First-principles data

| Formula | Symmetry | Theory | Result |
|---|---|---|---|
| KTlCuBr₄ | P2₁/m | r2SCAN+rVV10 | minimum copper–bromine bond distance d_min 2.34 Å; minimum potassium–bromine bond distance d_min 3.22 Å; minimum thallium–bromine bond distance d_min 3.26 Å |
| VPd₈Al₂ | C2/m | r2SCAN meta-GGA | minimum palladium–aluminum bond distance d_min 2.50 Å; minimum vanadium–palladium bond distance d_min 2.58 Å |
| La₆FeGa₂ | P6̄2m | r2SCAN meta-GGA | minimum lanthanum–iron bond distance d_min 3.02 Å; minimum lanthanum–gallium bond distance d_min 3.17 Å |
| PtGeTe | Pca2₁ | r2SCAN meta-GGA | minimum platinum–germanium bond distance d_min 2.51 Å; minimum germanium–tellurium bond distance d_min 2.67 Å |
| KLaFeAmO₆ | F4̄3m | r2SCAN+U | minimum iron–oxygen bond distance d_min 1.97 Å; minimum americium–oxygen bond distance d_min 2.10 Å; minimum potassium–oxygen bond distance d_min 2.88 Å; minimum lanthanum–oxygen bond distance d_min 2.88 Å |
| FrCuO₂ | Cmcm | r2SCAN meta-GGA | minimum copper–oxygen bond distance d_min 1.82 Å; minimum francium–oxygen bond distance d_min 3.01 Å |
| BaPb₃O₄ | P6̄2c | r2SCAN meta-GGA | minimum lead–oxygen bond distance d_min 2.19 Å; minimum barium–oxygen bond distance d_min 2.88 Å |
| C₁₀H₁₀Cu₃N₄O₁₂ | P2₁/c | r2SCAN+rVV10 | minimum copper–nitrogen bond distance d_min 1.95 Å |
| Y₃ZrZn₂ | P4/mmm | r2SCAN meta-GGA | minimum yttrium–zinc bond distance d_min 3.08 Å; minimum yttrium–zirconium bond distance d_min 3.38 Å |
| Sr₂Eu₂SbAsO | I4mm | r2SCAN+rVV10 | minimum europium–oxygen bond distance d_min 2.41 Å; minimum strontium–oxygen bond distance d_min 2.54 Å; minimum strontium–arsenic bond distance d_min 3.17 Å; minimum strontium–antimony bond distance d_min 3.34 Å |
| CaYNi10 | Pmmm | r2SCAN meta-GGA | nearest-neighbour Ni–Ni distance 2.40 Å; minimum yttrium–nickel bond distance d_min 2.80 Å; minimum calcium–nickel bond distance d_min 2.81 Å |
| KMgVO4 | R-3 | r2SCAN meta-GGA | minimum vanadium–oxygen bond distance d_min 1.68 Å; minimum magnesium–oxygen bond distance d_min 2.07 Å; minimum potassium–oxygen bond distance d_min 2.68 Å |
| Cs4MgCdPb2 | C2/m | r2SCAN meta-GGA | minimum magnesium–lead bond distance d_min 2.83 Å; minimum cadmium–lead bond distance d_min 2.85 Å; nearest-neighbour Cs–Cs distance 4.11 Å |
| RbKYb2P2 | P4mm | r2SCAN+rVV10 | minimum ytterbium–phosphorus bond distance d_min 2.82 Å; minimum potassium–phosphorus bond distance d_min 3.34 Å; minimum rubidium–phosphorus bond distance d_min 3.37 Å |
| Ti₂CoRh | P4/mmm | r2SCAN meta-GGA | minimum titanium–cobalt bond distance d_min 2.59 Å; minimum titanium–rhodium bond distance d_min 2.68 Å |
| Rb₃LiCu₂F₉ | P3̄m1 | r2SCAN meta-GGA | minimum copper–fluorine bond distance d_min 1.93 Å; minimum lithium–fluorine bond distance d_min 2.14 Å; minimum rubidium–fluorine bond distance d_min 2.83 Å |
| MgNiIrIn | F4̄3m | r2SCAN meta-GGA | minimum magnesium–iridium bond distance d_min 2.71 Å; minimum magnesium–nickel bond distance d_min 2.71 Å; minimum nickel–indium bond distance d_min 2.71 Å |
| CrRuIr₂ | Pmm2 | r2SCAN meta-GGA | minimum chromium–ruthenium bond distance d_min 2.65 Å; minimum chromium–iridium bond distance d_min 2.66 Å; minimum ruthenium–iridium bond distance d_min 2.66 Å |
| BaLa₂WO₇ | P2₁/c | r2SCAN meta-GGA | minimum tungsten–oxygen bond distance d_min 1.89 Å; minimum lanthanum–oxygen bond distance d_min 2.35 Å; minimum barium–oxygen bond distance d_min 2.65 Å |
| TlAg₂HgF₈ | F222 | r2SCAN meta-GGA | minimum silver–fluorine bond distance d_min 2.14 Å; minimum thallium–fluorine bond distance d_min 2.21 Å; minimum mercury–fluorine bond distance d_min 2.25 Å |
| CaMn₂Si₄O₁₂ | P1 | r2SCAN+U | minimum silicon–oxygen bond distance d_min 1.57 Å; minimum manganese–oxygen bond distance d_min 1.90 Å; minimum calcium–oxygen bond distance d_min 2.28 Å |
| Sr2AgAu | Amm2 | r2SCAN meta-GGA | minimum silver–gold bond distance d_min 2.91 Å; minimum strontium–silver bond distance d_min 3.29 Å; minimum strontium–gold bond distance d_min 3.32 Å |
| CrTiS4 | C2/m | r2SCAN+rVV10 | minimum chromium–sulfur bond distance d_min 2.37 Å; minimum titanium–sulfur bond distance d_min 2.39 Å |
| C8H12BrN3O3S | P21 | r2SCAN+rVV10 | minimum hydrogen–bromine bond distance d_min 2.23 Å |